Sc₂O (I4₁/amd) / MACE-MPA-0 (machine-learned potential) / unit cell volume: 189.8 Å³ / number of formula units Z: 4